Computed values

Compound  Space group  Theory  Mean atomic volume [Å^3/atom]
LaRhGe  I41md  DFT (r2SCAN)  22.6